Calculated properties

According to r2SCAN meta-GGA, chalcopyrite BeSnP<sub>2</sub> has a rms displacement along one axis at 0 K (Be) of 0.067 Å, a rms displacement along one axis at 0 K (Sn) of 0.036 Å and a rms displacement along one axis at 0 K (P) of 0.047 Å.